With DFT (r2SCAN), we obtain for Y2Pt6Sn in C2/m an elastic constant (C44) of 25.7 GPa, an elastic constant (C55) of 41.3 GPa, an elastic constant (C66) of 75.1 GPa, an elastic constant (C15) of 9.5 GPa, an elastic constant (C25) of -4.8 GPa and an elastic constant (C35) of 9.8 GPa.

With the learned potential PET-MAD, at its own relaxed structure and not DFT's, we obtain for Pd5Te4 in I4/m a volume in a learned potential, at its own relaxed structure of 21.77 Å³ per atom, a formation energy in a learned potential, at its own relaxed structures of -0.343 eV per atom and an energy above rivals in a learned potential, at its own relaxed structures of 56 meV per atom.

Calculations on FeCo3Al2 in P-3m1 with revTPSS yield a net moment of 0.83 μB/atom.

With DFT (r2SCAN), we obtain for cubic BaNbO3 a density of 6.70 g/cm³, an energy above competing phases of -21 meV/atom and a cohesive energy of 6.51 eV/atom.

With r²SCAN+rVV10, we obtain for BaAg2ScSe4 in I222 a nearest neighbours (Ag–Se) of 2.56 Å, a nearest neighbours (Sc–Se) of 2.57 Å and a nearest neighbours (Ba–Se) of 3.31 Å.

With DFT (r2SCAN), we obtain for Rb2NaZn2H5C4O14 in P21/c an energy of formation of -1.56 eV/atom.

Calculations on Rb2Ag2SeTe in P-6m2 with N12 yield a volume of 32.2 Å³/atom.

Calculations on Y2PtSi3 in Imm2 with DFT (r2SCAN) yield an interband ε2 (0.5 eV) of 41, an interband ε2 (0.75 eV) of 28, an interband ε2 (1 eV) of 30, an interband ε2 (1.25 eV) of 24, an interband ε2 (1.5 eV) of 22 and an interband ε2 (2 eV) of 13.

Calculations on Y2GaTe in Cmcm with hybrid DFT (HSE06) yield a net moment of 0.00 μB/atom.

With DFT (r2SCAN), we obtain for Ca5Ni15B4 in P63/mmc (remark: metallic, and in good metals electrons carry most of the heat) a bulk over shear modulus of 2.05, a longitudinal sound speed of 5.93 km/s, a transverse sound speed of 3.22 km/s, a mean sound speed of 3.59 km/s, a Debye temperature of 459 K and a minimum lattice thermal conductivity of 1.3 W/(m K).

With r²SCAN+rVV10, we obtain for a Ga2O3(0001) [R-3c]/SeO2(100) [P4_2/mbc] stack a work of separation of 0.44 J/m², a shortest distance across of 1.99 Å and an interface dipole of 1.44 eV.

Calculations on Ba on Cs's site in CsScMo2O8 in P-3m1 (in the growth that favours it most) with r²SCAN with HSE06 band edges (remark: further charges may be stable) yield a formation energy with Fermi level at valence band top (charge +1) of -2.68 eV and a formation energy with Fermi level at valence band top (charge 0) of 1.21 eV.